First-principles data

Ga4PN2Sb [P-4m2] by r2SCAN-L => computed energy band gap 0.0 eV
Sc4BSeS2 [I-4m2] by r²SCAN => density of states at the Fermi level 0.25 per eV per atom
rhombohedral MgCr3(SO4)6 [R3, #146] by r²SCAN => volume 12 Å3/atom
Rb2CdNp3S8 [Cm] by HSE => computed energy band gap 2.3 eV
monoclinic barium hexahydroxostannate [P2_1/c, #14] by r²SCAN => Froehlich coupling parameter of the electron polaron 3.17, Eb (electron polaron) 145 meV, conduction-band polaron mass 0.91 m_0, effective longitudinal optical phonon frequency 44 meV
columbite-type zinc metavanadate, vanadium vacancy by HSE => (+1/0) CTL above the VBM 0.27 eV, (+1/0) CTL below the CBM 3.24 eV, (0/-1) CTL above the VBM 2.16 eV, (0/-1) CTL below the CBM 1.35 eV, (-1/-2) CTL above the VBM 2.43 eV, (-1/-2) CTL below the CBM 1.08 eV
a-O-Y (40 at.% Y, balance O), Si dopant on an Y site, mean over sites by HSE (remark: this method failed its lab check; a learned potential made the glass; only 1 of 5 sites gave a value) => effective correlation energy U for charge state 0 -1.39 eV
monoclinic AgNb(PO4)2 [C2/m, #12] by r²SCAN => centre of the most intense infrared absorption band 897 1/cm, absolute infrared intensity of the most intense band 4405 km/mol, IR intensity summed over all modes 16025 km/mol, frequency of the highest polar LO mode 1272 1/cm
orthorhombic Zr6NbZn5 [Immm, #71] by r²SCAN => Zr 4d partial density of states at the Fermi level per eV per Zr atom 1.09, Nb 4d partial density of states at the Fermi level per eV per Nb atom 1.24, Zn 3d partial density of states at the Fermi level per eV per Zn atom 0.018
tetragonal Sc2Rh3In [P4/mmm, #123] by r²SCAN => imaginary part of the interband dielectric function at 3 eV 9.0, imaginary part of the interband dielectric function at 5 eV 13
amorphous SiCaOxNy (Si:Ca = 51:49, O:N = 61:39) by r2SCAN+rVV10 (remark: a learned potential made the glass) => harmonic heat capacity at 500 K 0.889 J/g·K, harmonic heat capacity at 600 K 0.933 J/g·K
orthorhombic Ba2NiSi3 [Fmmm, #69] by r²SCAN => density of states at the Fermi level 0.70 per eV per atom
trigonal SnGeSi [P3m1, #156], +2% biaxial strain in the (0001) plane by HSE => lowest optical-branch frequency at the BZ center (negative for an imaginary mode) 49.38 1/cm
monoclinic InBi2 [P2_1/m, #11] by r2SCAN+rVV10 => Drude plasma frequency 4.31 eV, root mean square (RMS) electron velocity on the Fermi surface 8.19 ×10⁵ m/s, interconnect figure of merit ρλ 23.4 ×10⁻¹⁶ Ω m², lowest Drude plasma frequency 3.22 eV, ħω_p (max) 4.79 eV, ρλ along the most favorable axis 19.0 ×10⁻¹⁶ Ω m²
cubic Ba4SrSb3O12 [Im-3m, #229] by r²SCAN => K0 127 GPa
MgPo [F-43m] by HSE06+D3 => net magnetization 0.0 μB per atom